Calculated properties

CuScS2 (#62) by r²SCAN => volume of the unit cell 290.7 Å³, number of atoms in the cell 16